Q: What does r2SCAN with HSE06 band edges give for Te on As's site in Sr2Zn2As3 (space group C2/m) (site 4i at 0.35 0 0.71, in the growth that favours it most)?
A: The formation energy with Fermi level at valence band top (charge +1) is 1.03 eV and the formation energy with Fermi level at valence band top (charge 0) is 1.67 eV.

Task: estimate the r2SCAN+rVV10 with HSE06 band edges result for antisite Se on the Te sublattice in In$_2$Te$_2$Se (space group Cc) (site 4a at 0.15 0.28 0.9, in the growth that favours it most).
Answer: formation energy with Fermi level at valence band top (charge +2) 0.96 eV and formation energy with Fermi level at valence band top (charge 0) 0.04 eV

Task: estimate the r2SCAN with HSE06 band edges result for a K substitutional on Ba in BaSm$_2$PtO$_5$ (space group P4/mbm) (in the growth that favours it most) (remark: further charges may be stable).
Answer: formation energy with Fermi level at valence band top (charge -1) 1.14 eV

Q: What does r2SCAN with HSE06 band edges give for a K substitutional on Ba in Ba$_2$GeO$_4$ (space group P2$_1$/c) (site 4e at 0.32 0.66 0.58, in the growth that favours it most)?
A: The formation energy with Fermi level at valence band top (charge +1) is 1.00 eV, the formation energy with Fermi level at valence band top (charge 0) is 1.02 eV and the formation energy with Fermi level at valence band top (charge -1) is 2.31 eV.

Task: estimate the r2SCAN with HSE06 band edges result for Li at an interstitial site in CsOH (space group Pnma) (in the growth that favours it most).
Answer: formation energy with Fermi level at valence band top (charge +1) -2.34 eV

Q: What does r2SCAN with HSE06 band edges give for C at an interstitial site in hafnon (HfSiO$_4$) (in the growth that favours it most) (remark: further charges may be stable)?
A: The formation energy with Fermi level at valence band top (charge +1) is 3.99 eV, the formation energy with Fermi level at valence band top (charge 0) is 6.99 eV, the formation energy with Fermi level at valence band top (charge -1) is 11.05 eV and the formation energy with Fermi level at valence band top (charge -2) is 15.72 eV.

Q: What does r2SCAN with HSE06 band edges give for an Al substitutional on Be in Na$_2$BeB$_2$O$_5$ (space group C2/c) (in the growth that favours it most)?
A: The formation energy with Fermi level at valence band top (charge +1) is -3.62 eV, the formation energy with Fermi level at valence band top (charge 0) is 2.27 eV and the formation energy with Fermi level at valence band top (charge -1) is 8.46 eV.

Task: estimate the r2SCAN with HSE06 band edges result for antisite Sc on the Hf sublattice in CuScHfSe$_4$ (space group Imma) (in the growth that favours it most).
Answer: formation energy with Fermi level at valence band top (charge 0) 0.26 eV and formation energy with Fermi level at valence band top (charge -1) 0.27 eV

Task: estimate the r2SCAN+rVV10 with HSE06 band edges result for H at an interstitial site in hexagonal GaTe (space group P6$_3$/mmc) (in the growth that favours it most).
Answer: formation energy with Fermi level at valence band top (charge +1) 1.52 eV and formation energy with Fermi level at valence band top (charge -1) 2.04 eV

Q: What does r2SCAN with HSE06 band edges give for Cu on Nb's site in Cu6TaNbSe8 (space group F-43m) (in the growth that favours it most)?
A: The formation energy with Fermi level at valence band top (charge -1) is 2.15 eV, the formation energy with Fermi level at valence band top (charge -2) is 4.13 eV and the formation energy with Fermi level at valence band top (charge -3) is 6.84 eV.

Task: estimate the r2SCAN with HSE06 band edges result for a Si substitutional on P in Ag$_3$Sn$_2$Ge$_3$P$_6$ (space group I-43m) (in the growth that favours it most).
Answer: formation energy with Fermi level at valence band top (charge 0) 0.79 eV and formation energy with Fermi level at valence band top (charge -1) 0.82 eV

Task: estimate the r2SCAN with HSE06 band edges result for Al on In's site in InAl3N4 (space group Cm) (in equilibrium with the phases into which the crystal would decompose) (remark: Its formation energy is below zero at every Fermi level, so either the crystal takes up this defect in bulk, or a competing phase that would limit it isn't listed).
Answer: formation energy with Fermi level at valence band top (charge 0) -0.70 eV

Q: What does r2SCAN with HSE06 band edges give for an Ag-site vacancy in Ba$_4$AgAuO$_6$ (space group Cmcm) (in the growth that favours it most) (remark: further charges may be stable)?
A: The formation energy with Fermi level at valence band top (charge 0) is 1.39 eV and the formation energy with Fermi level at valence band top (charge -1) is 2.01 eV.

Task: estimate the r2SCAN+rVV10 with HSE06 band edges result for interstitial S in BaTb2S4 (space group Pnma) (in the growth that favours it most) (remark: further charges may be stable).
Answer: formation energy with Fermi level at valence band top (charge +2) 0.30 eV, formation energy with Fermi level at valence band top (charge +1) 0.69 eV, formation energy with Fermi level at valence band top (charge 0) 0.93 eV, formation energy with Fermi level at valence band top (charge -1) 3.08 eV and formation energy with Fermi level at valence band top (charge -2) 5.10 eV

Task: estimate the r2SCAN with HSE06 band edges result for interstitial N in beta-TaON (space group P21/c) (in the growth that favours it most) (remark: further charges may be stable).
Answer: formation energy with Fermi level at valence band top (charge +3) 2.08 eV, formation energy with Fermi level at valence band top (charge +2) 2.86 eV, formation energy with Fermi level at valence band top (charge +1) 3.55 eV, formation energy with Fermi level at valence band top (charge 0) 5.79 eV, formation energy with Fermi level at valence band top (charge -1) 7.15 eV and formation energy with Fermi level at valence band top (charge -2) 10.71 eV

Q: What does r2SCAN with HSE06 band edges give for a Sb-site vacancy in SrCuSbOSe$_2$ (space group P2$_1$/m) (in the growth that favours it most) (remark: further charges may be stable)?
A: The formation energy with Fermi level at valence band top (charge +1) is 2.02 eV, the formation energy with Fermi level at valence band top (charge -1) is 2.86 eV and the formation energy with Fermi level at valence band top (charge -3) is 4.33 eV.

Q: What does r2SCAN with HSE06 band edges give for a F substitutional on S in BiRhS (space group P2$_1$3) (in the growth that favours it most) (remark: further charges may be stable)?
A: The formation energy with Fermi level at valence band top (charge +1) is 0.79 eV and the formation energy with Fermi level at valence band top (charge 0) is 1.72 eV.

Task: estimate the r2SCAN with HSE06 band edges result for a N substitutional on O in Nd(SO$_4$)(OH) (space group P2$_1$/c) (site 4e at 0.2 0.07 0.95, in the growth that favours it most).
Answer: formation energy with Fermi level at valence band top (charge +3) -0.85 eV, formation energy with Fermi level at valence band top (charge +1) 1.59 eV, formation energy with Fermi level at valence band top (charge 0) 3.44 eV and formation energy with Fermi level at valence band top (charge -1) 6.26 eV

Task: estimate the r2SCAN with HSE06 band edges result for a Ca-site vacancy in Ca$_3$Zn$_3$Te$_2$O$_{12}$ (space group Ia-3d) (in the growth that favours it most).
Answer: formation energy with Fermi level at valence band top (charge +2) 3.29 eV, formation energy with Fermi level at valence band top (charge +1) 3.80 eV, formation energy with Fermi level at valence band top (charge -1) 5.35 eV and formation energy with Fermi level at valence band top (charge -2) 7.10 eV

Q: What does r2SCAN with HSE06 band edges give for a La substitutional on Ca in B1 CaS (in the growth that favours it most)?
A: The formation energy with Fermi level at valence band top (charge +1) is -2.52 eV and the formation energy with Fermi level at valence band top (charge 0) is 0.84 eV.

Q: What does r2SCAN with HSE06 band edges give for antisite N on the Ga sublattice in InGa$_3$N$_4$ (space group P3m1) (site 1b at 1/3 2/3 0.74, in equilibrium with the phases into which the crystal would decompose) (remark: further charges may be stable)?
A: The formation energy with Fermi level at valence band top (charge +2) is 3.92 eV, the formation energy with Fermi level at valence band top (charge +1) is 4.96 eV and the formation energy with Fermi level at valence band top (charge 0) is 5.90 eV.

Task: estimate the r2SCAN with HSE06 band edges result for N on O's site in Ba2Bi2O7 (space group Imma) (site 4e at 0 0.25 0.85, in equilibrium with the phases into which the crystal would decompose) (remark: further charges may be stable).
Answer: formation energy with Fermi level at valence band top (charge +2) 1.89 eV

Task: estimate the r2SCAN+rVV10 with HSE06 band edges result for an O substitutional on N in C$_{10}$H$_8$N$_6$Se$_2$Zn (space group Cmce) (site 8f at 0 0.1 0.86, in equilibrium with the phases into which the crystal would decompose).
Answer: formation energy with Fermi level at valence band top (charge +1) -0.18 eV and formation energy with Fermi level at valence band top (charge 0) 1.92 eV

Task: estimate the r2SCAN with HSE06 band edges result for antisite Tb on the Er sublattice in TbErAg$_2$Se$_4$ (space group Cmm2) (in the growth that favours it most).
Answer: formation energy with Fermi level at valence band top (charge 0) -0.02 eV

Q: What does r2SCAN with HSE06 band edges give for a Li substitutional on Mg in high-pressure clinoenstatite (MgSiO$_3$) (site 4e at 0 0.73 0.25, in the growth that favours it most) (remark: further charges may be stable)?
A: The formation energy with Fermi level at valence band top (charge 0) is 1.42 eV and the formation energy with Fermi level at valence band top (charge -1) is 3.25 eV.

Q: What does r2SCAN with HSE06 band edges give for a N substitutional on O in Cs$_2$UO$_2$(P$_2$O$_7$) (space group Pmmn) (site 2b at 0.25 0.75 0.09, in the growth that favours it most)?
A: The formation energy with Fermi level at valence band top (charge 0) is 2.97 eV and the formation energy with Fermi level at valence band top (charge -1) is 5.22 eV.

Q: What does r2SCAN with HSE06 band edges give for an As-site vacancy in Be$_2$Sn$_2$As$_3$P (space group C2) (site 2a at 0 0.8 0, in the growth that favours it most)?
A: The formation energy with Fermi level at valence band top (charge +1) is 1.11 eV, the formation energy with Fermi level at valence band top (charge 0) is 1.68 eV and the formation energy with Fermi level at valence band top (charge -1) is 2.56 eV.

Q: What does r2SCAN with HSE06 band edges give for a Co substitutional on Sn in Cu$_2$CdSnS$_4$ (space group Pmn2$_1$) (in the growth that favours it most)?
A: The formation energy with Fermi level at valence band top (charge -1) is 1.59 eV and the formation energy with Fermi level at valence band top (charge -2) is 2.75 eV.

Task: estimate the r2SCAN with HSE06 band edges result for a N substitutional on O in CaB$_4$O$_7$ (space group Pmn2$_1$) (site 4b at 0.23 0.86 0.66, in the growth that favours it most) (remark: further charges may be stable).
Answer: formation energy with Fermi level at valence band top (charge 0) 2.23 eV and formation energy with Fermi level at valence band top (charge -1) 4.73 eV